Calculated properties

1. KHfSb (No. 129): r2SCAN max. atomic moment 0.36 μ_B, J_s 0.00 T, absolute value of the spin polarization at E_F 0.00 %, energy by which FM order is favored over the best competing order -20 meV per magnetic atom
2. Mg3Ni2Ir3B (P-62m): r2SCAN (remark: metallic, and in good metals electrons carry most of the heat) K/G 2.22, longitudinal elastic wave velocity (v_l) 5.06 km s⁻¹, S-wave velocity V_S 2.69 km s⁻¹, Debye-averaged speed of sound 3.00 km s⁻¹, θ_D 380 K, minimum phonon thermal conductivity 1.0 W/(m K)
3. MgAu2In (Pmmn): r2SCAN L* (CIELAB colour) 92, CIELAB a* -1, colour coordinate b* 1, C*_ab 1
4. In2Al4P3As3 (No. 156), under biaxial strain of +2% in the (0001) plane, other dimensions fixed: HSE06 theoretical lowest direct bandgap 1.588 eV, energy difference ΔE with respect to the unstrained lattice 10.31 meV per atom, average in-plane stress (tensile positive) 3.382 GPa
5. Ni15Ti4O24 (No. 164): r2SCAN+U root-mean-square displacement of Ni along one axis at 298 K 0.062 Å, root-mean-square displacement of Ti along one axis at 298 K 0.059 Å, root-mean-square displacement of O along one axis at 298 K 0.071 Å
6. tetragonal ZnSb2O6 (100) covered by cubic Na (100): r2SCAN+rVV10 minimum interfacial distance 2.15 Å, interfacial dipole energy -3.48 eV
7. Hf5Sn3/SiGe (001) Schottky junction: r2SCAN γ_int 0.41 J/m²
8. CsAuSe2 (No. 127): LDA theoretical band gap 0.80 eV
9. NbNiPd (No. 59): r2SCAN Nb 4d PDOS at E_F (states/eV/Nb atom) 0.90, Ni 3d PDOS at E_F (states/eV/Ni atom) 0.48, Pd 4d PDOS at E_F (states/eV/Pd atom) 0.24
10. Ti2Nb3Si4 (No. 14): r2SCAN bulk modulus K 175 GPa
11. Ba2FeAgO6 (No. 225): HSE06 (remark: not the ground state; doubtful: the cells may be in different spin or electronic states, so their differences needn't come from the stated change) density of states within about 0.2 eV of the Fermi energy 0.172 states/eV per atom, near-E_F spin polarization -15.22 %
12. BaAgAlF6 (No. 149), p-type transport: r2SCAN+SOC (remark: The holes are so heavy that they may hop rather than move in bands, which the calculation assumes) S (900 K, doping 1e+18 cm⁻³) 871 μV K⁻¹, S (900 K, doping 1e+19 cm⁻³) 673 μV K⁻¹, S (900 K, doping 1e+20 cm⁻³) 474 μV K⁻¹, S (900 K, doping 1e+21 cm⁻³) 274 μV K⁻¹
13. V3GeN (Cmcm), dilute Si solute: r2SCAN (remark: it replaces Ge; with a chemical potential of -0.23 eV for the replaced atom) solution energy relative to the elemental solute -0.72 eV
14. Pd6CdSb (P4/mmm): WC (remark: doubtful: it includes the strain energy of another functional's geometry) E_f -0.33 eV/atom
15. Nb3Mn2Fe (P4/mmm): r2SCAN total magnetic moment per atom 0.18 μ_B/atom
16. m-HfO2, tungsten-on-hafnium substitution neighboring a calcium-on-hafnium substitution: PBE0 E_b for (Ca_Hf-W_Hf)^{0} from Ca_Hf^{-2} + W_Hf^{+2} (positive = bound) 1.22 eV, E_b for (Ca_Hf-W_Hf)^{-1} from Ca_Hf^{-2} + W_Hf^{+1} (positive = bound) 0.68 eV, E_b for (Ca_Hf-W_Hf)^{-2} from Ca_Hf^{-2} + W_Hf^{0} (positive = bound) 0.16 eV, E_b for (Ca_Hf-W_Hf)^{-3} from Ca_Hf^{-2} + W_Hf^{-1} (positive = bound) -0.32 eV
17. AgCuAl2Se4 (No. 121): r2SCAN (remark: signs depend on the cell's orientation) piezoelectric modulus e14 -0.04 C/m2, piezoelectric modulus e36 -0.09 C/m2
18. wurtzite GaN (P63mc), Na on Ga's site: DD-RSH-CAM ZPL of the conduction-band-to-defect transition (initial charge state -1) 1.84 eV, Franck–Condon shift for electron capture at charge -1 0.62 eV, average phonon energy for electron capture in charge state -1 58 meV, Huang–Rhys factor (lower bound) for electron capture in the -1 charge state 10.8, classical electron capture barrier for charge state -1 0.59 eV, luminescence peak if a centre of charge -1 captures an electron radiatively 1.21 eV
19. Y2Pd4GaSn3 (P-4m2): r2SCAN product of resistivity and electron mean free path along the least favourable axis 22.5 ×10⁻¹⁶ Ω m²
20. cubic GaSb (100) covered by tetragonal CdZnTe2 (001) [zincblende (100)], lattice match 2: r2SCAN+rVV10 minimum distance across the interface 2.58 Å
21. Zr3Fe2In3 (No. 189): r2SCAN unscreened plasma energy of the conduction electrons 3.04 eV, minimum Drude plasma frequency over polarization directions 2.21 eV, energy of the lowest plasmon mode 14.45 eV, solar absorptance at zero transmittance 44 %, visible light transmittance of a 10 nm film 23 %, width of the photon-energy range with hyperbolic dispersion 0.00 eV
22. Ca2Ir2Al7Cd (No. 10): PBEsol wavenumber of the lowest-lying optical phonon at the Brillouin zone centre (negative if imaginary) 59.21 cm-1
23. FeTa2Se4 (No. 12): r2SCAN magnitude of the Fe spin magnetic moment with spin-orbit coupling 3.23 μ_B
24. TlTiWO5F (No. 46): r2SCAN principal component of the electric field gradient at the tungsten site -13.6 ×10²¹ V/m², quadrupole asymmetry parameter for tungsten 0.49, principal component of the electric field gradient at the fluorine site 8.19 ×10²¹ V/m², quadrupole asymmetry parameter for fluorine 0.30
25. TaFe4Pd (No. 216): r2SCAN+SOC orbital magnetic moment of tantalum with spins along the a axis -0.055 μ_B, orbital magnetic moment of iron with spins along the a axis 0.055 μ_B, orbital magnetic moment of palladium with spins along the a axis 0.036 μ_B
26. BaRuIn4 (Pmma): r2SCAN E_f -0.35 eV/atom
27. Zn2GeSiP4 (No. 82), aluminum-on-zinc substitution, Wyckoff site 2a, x = 0, y = 0, z = 0: r2SCAN with HSE06 band edges ε(0/+1) − E_v 1.83 eV, E_c − ε(0/+1) 0.05 eV
28. Zr3Ir2PdIn2Al (Amm2): r2SCAN ε_2 at 0.5 eV excluding the intraband (Drude) term 33, ε_2 at 0.75 eV excluding the intraband (Drude) term 24, ε_2 at 1 eV excluding the intraband (Drude) term 20, ε_2 at 1.25 eV excluding the intraband (Drude) term 31, ε_2 at 1.5 eV excluding the intraband (Drude) term 27, ε_2 at 2 eV excluding the intraband (Drude) term 25
29. CuCd2GaS4 (No. 8): HSE06+SOC ratio of electrical conductivity to relaxation time along the highest-conductivity axis at 600 K without doping 0.00013 ×10¹⁸ per Ω m s, ratio of electrical conductivity to relaxation time along the highest-conductivity axis at 900 K without doping 0.0095 ×10¹⁸ per Ω m s, electrical conductivity divided by relaxation time (undoped, second-best conducting axis, 600 K) 8.6e-05 ×10¹⁸ per Ω m s, electrical conductivity divided by relaxation time (undoped, second-best conducting axis, 900 K) 0.0061 ×10¹⁸ per Ω m s, smallest principal value of intrinsic σ/τ at 600 K 6.5e-05 ×10¹⁸ per Ω m s, smallest principal value of intrinsic σ/τ at 900 K 0.0046 ×10¹⁸ per Ω m s
30. amorphous Sb39Te61: r2SCAN with HSE06's shift (remark: a learned potential made the glass) refractive index at 1550 nm 5.141
31. LaYGeMoO8 (No. 82): PBEsol (remark: doubtful: the cell is unstable against strain in DFT) stiffness matrix element C11 219.2 GPa, stiffness matrix element C12 136.7 GPa, stiffness matrix element C13 89.89 GPa, stiffness matrix element C33 196.7 GPa, stiffness matrix element C44 26.04 GPa
32. Sr3MoO6 (P21/c), Mo on Sr's site, site 2a at 0 0 0: r2SCAN with HSE06 band edges (remark: further charges may be stable) ε(+4/+5) − E_v 1.19 eV, E_c − ε(+4/+5) 2.51 eV, ε(+3/+4) − E_v 2.95 eV, E_c − ε(+3/+4) 0.74 eV